- Re(0001) on top of zircon-type YVO₄(100): r2SCAN+rVV10 metal–substrate distance 1.91 angstrom
- Sc(0001) on top of orthorhombic perovskite-type LaScO₃(100): r2SCAN+rVV10 metal–substrate distance 1.33 angstrom
- Ir(001) on top of zircon-type ZrSiO₄(101): r2SCAN+rVV10 metal–substrate distance 2.08 angstrom
- Fe(110) on Sc2Si2O7(111) (thortveitite structure): r2SCAN+rVV10 metal–substrate distance 1.43 angstrom